First-principles data

Calculations on Pb2Hg2SeTe3 [R-3m] with PBEsol yield a density of states within about 0.2 eV of the Fermi level of 0.241 states/eV per atom.

With r2SCAN with spin–orbit coupling, we obtain for holes in TeSe3O [P1] (remark: The undoped crystal's own electrons and holes change the coefficient by 10 μV/K or more up to 10¹⁸ per cm³ at 900 K, and the second set's often at heavier doping and lower temperature too. Those values hang on the gap, and on giving electrons and holes the same relaxation time. r2SCAN usually makes a gap too narrow. HSE06 gives these bands a gap of 1.70 eV) a Seebeck coefficient at 600 K (doping 1e+18 per cm³) of 614 μV/K, a Seebeck coefficient at 600 K (doping 1e+19 per cm³) of 416 μV/K, a Seebeck coefficient at 600 K (doping 1e+20 per cm³) of 227 μV/K and a Seebeck coefficient at 600 K (doping 1e+21 per cm³) of 81 μV/K.

With r2SCAN with HSE06's shift, we obtain for amorphous Ge25Si18Te39S18 (remark: a learned potential made the glass) a refractive index at 1550 nm of 3.215.

With r2SCAN, we obtain for AgGa2Al5 [I4/mmm] an electrons per atom (filled shells, Ag 4d) of 9.7, a band centre from the Fermi level (filled shells, Ag 4d) of -5.99 eV, an electrons per atom (filled shells, Ga 4s) of 1.1, a band centre from the Fermi level (filled shells, Ga 4s) of -6.12 eV, an electrons per atom (filled shells, Ga 4p) of 2.2 and a band centre from the Fermi level (filled shells, Ga 4p) of -4.36 eV.

Calculations on CaAl2SiN4 [Pmn21] with r2SCAN yield a volume of 11.4 Å³ per atom.

With r2SCAN+rVV10, we obtain for Sb4O5Cl2 [P2_1/c] an energy above hull of 0.0 meV/atom, a cohesive energy of 3.95 eV/atom, a density of 4.98 g/cm³ and a formation energy with spin-orbit coupling of -1.391 eV/atom. In the lab, it shows a density of 5.01 g/cm³ and a formation enthalpy of -354.5 kcal/mol (298 K).

Calculations on SnTiF6 (tin titanium fluoride) [Fm-3m] with PBEsol yield a median energy of the optical transitions of 5.850 eV.

With r2SCAN+rVV10, we obtain for WO2F2 [Cmcm] a cohesive energy with spin-orbit coupling of 5.73 eV/atom.